Ca2In (P-62m, no. 189) was studied in DFT-PBEsol, where its unit-cell volume (9 atoms) equals 286.2 Å³.
ZrCl4 (P2/c, no. 13) was studied in DFT (LDA), where its unit-cell volume equals 244.4 Å³ and its number of atoms in the cell equals 10.
K2NiF4-type Sr2TiO4 was studied in optB88-vdW, where its unit-cell volume (14 atoms) equals 191.8 Å³ and its volume per atom equals 13.70 Å³.
Within DFT-r2SCAN, ZrTi3Fe4 (P4/mmm, no. 123) is found to have a unit-cell volume of 115.0 Å³ and a number of formula units Z of 1.
Ti3Ru2CoAl3 (P-62m, no. 189) was studied in mBEEF, where its unit-cell volume (Z = 1) equals 129.1 Å³.
Ga2AlAs2Sb (Pmn21, no. 31) was studied in SevenNet-l3i5 (machine-learned potential), where its unit-cell volume (Z = 2) equals 308.5 Å³.
Ca2Cu2PAs (P-6m2, no. 187) was studied in DFT (LDA), where its unit-cell volume equals 107.3 Å³ and its number of formula units Z equals 1.
Within DFT-PBEsol, Ba3Mg3AsP2H3 (R3, no. 146) is found to have a unit-cell volume (hexagonal axes) of 741.1 Å³ and a number of atoms in the cell of 36.
Within DFT (LDA), Ag2CaSnS4 (I-42m, no. 121) is found to have a unit-cell volume (16 atoms) of 385.0 Å³.
HfCo2Ga (Fm-3m, no. 225) was studied in DFT-PBEsol, where its unit-cell volume (16 atoms) equals 209.5 Å³.
Ga2GeSe (I-42d, no. 122) was studied in DFT-PBEsol, where its unit-cell volume (Z = 4) equals 377.8 Å³ and its volume per atom equals 23.61 Å³.
Within MACE-MPA-0 (machine-learned potential), hexagonal Pd2Si is found to have a unit-cell volume (Z = 3) of 130.1 Å³.
MnAu4Bi (P4/mmm, no. 123) was studied in DFT-r2SCAN, where its unit-cell volume equals 115.6 Å³ and its number of atoms in the cell equals 6.
Within DFT-PBE, Ca2FeNbO6 (P4/mmm, no. 123) is found to have a unit-cell volume of 121.1 Å³ and a number of formula units Z of 1.
Ta2WRu (Fm-3m, no. 225) was studied in DFT-r2SCAN, where its unit-cell volume equals 259.5 Å³ and its number of formula units Z equals 4.
zinc-blende CuCl (F-43m) was studied in DFT-r2SCAN, where its unit-cell volume equals 153.5 Å³ and its number of atoms in the cell equals 8.
Within DFT-HSE06, SnSi2Ge6C (Cm) is found to have a unit-cell volume (Z = 2) of 415.5 Å³ and a volume per atom of 20.78 Å³.
Within DFT-r2SCAN, Ti2GaC MAX phase (P63/mmc, no. 194) is found to have a unit-cell volume (Z = 2) of 108.9 Å³.
TlBiCr2O6 (Pmm2, no. 25) was studied in DFT-r2SCAN, where its unit-cell volume (10 atoms) equals 129.4 Å³ and its volume per atom equals 12.94 Å³.
Within DFT-r2SCAN, La3Sc (I4/mmm, no. 139) is found to have a unit-cell volume (8 atoms) of 267.9 Å³ and a volume per atom of 33.49 Å³.
Sr2IrH5 (I4mm, no. 107) was studied in DFT-PBEsol, where its unit-cell volume (16 atoms) equals 216.2 Å³.
B19 MoRh (Pmma, no. 51) was studied in DFT-r2SCAN, where its unit-cell volume (4 atoms) equals 57.92 Å³.
ordered BaAl2Si1.5Sn0.5 (P-4m2, no. 115) was studied in SG4, where its unit-cell volume (10 atoms) equals 224.2 Å³.
Within DFT-r2SCAN, AcTa2Ru3 (P4/mmm, no. 123) is found to have a unit-cell volume (6 atoms) of 111.0 Å³.